Crystal	Space group	Theory	Result
VMnFeCo	F-43m	SevenNet-l3i5 (machine-learned potential)	volume of the conventional unit cell 184.1 Å³; number of atoms in the cell 16
CuPdAs	P4/nmm	r2SCAN+SOC	cell volume (6 atoms) 89.35 Å³
Na2AgAuTe2	P-6m2	r2SCAN+SOC	volume of the conventional unit cell 159.3 Å³; number of atoms in the cell 6; volume per atom 26.55 Å³
CuBiTeCl2	Cmcm	vdW-DF-cx	unit cell volume (Z = 4) 492.6 Å³